DFT results

formula; symmetry; theory; remark; total spin moment [μB/formula unit]
Cd2MnI5Cl; Cm, #8; PBEsol+SOC; another spin order may be lower; 4.99